DFT results

Crystal & Space group & System & Functional & Remark & Result & expt. \\
\hline
Nb₂TiC₃ & P3̄m1 & - & DFT (PBEsol) & - & electron-phonon resistivity at 300 K 18.2 uOhm cm & - \\
InAl₃P₄ & Amm2 & - & GW (G0W0 from PBE) & - & theoretical energy band gap 2.04 eV & - \\
Na₅S₂Br & P3m1 & - & r²SCAN+rVV10 & - & E_form -1.34 eV/atom & - \\
NbIr₃ & Pm3̄m & on the lattice of HfIr3 & PET-MAD-S 1.6 (machine-learned potential) & without LO-TO splitting & highest phonon wavenumber at q = 0 (without LO–TO splitting) 155 cm-1 & - \\
perovskite CsCdF₃ & - & -1% biaxial strain in the (001) plane & PET-OMat-S (machine-learned potential) & - & total energy per atom referenced to zero strain 1.240 meV atom⁻¹; average in-plane stress (tensile positive) -1.073 GPa & - \\
AgSbP2 & I-42d & - & r²SCAN+rVV10 & - & volumetric mass density 5.06 g/cm³; energy above the convex hull of competing phases 240 meV atom⁻¹; cohesive energy per atom 3.06 eV/atom & - \\
KBeSi & P6̄m2 & - & r2SCAN meta-GGA & - & modulus of rigidity 14 GPa; Young's modulus (Y) 37 GPa & - \\
Ba₃(PO₄)₂ & R3̄m & - & r²SCAN+rVV10 & - & theoretical direct gap E_g^dir 5.99 eV & - \\
AlB2-type YB₂ & - & -1.2% biaxial strain in the (0001) plane & DFT (PBEsol) & - & electron-phonon resistivity at 300 K 12.4 uOhm cm & unstrained YB2 (P6/mmm): resistivity = 39 μΩ cm (298 K) \\
Rb₃Mo₂I₉ & R3m & - & r2SCAN meta-GGA & - & volumetric mass density 4.52 g/cm³; cohesive energy per atom 2.73 eV/atom & - \\
V₂Cu₃Ga₈ & I4̄3d & - & r2SCAN meta-GGA & - & volume 15.4 Å³ per atom & - \\
berlinite (AlPO₄) & P3₁21 & - & r2SCAN meta-GGA & - & volumetric mass density 2.61 g/cm³; energy above the convex hull of competing phases -81 meV atom⁻¹; cohesive energy per atom 5.92 eV/atom & density = 2.56 g/cm³ (berlinite) \\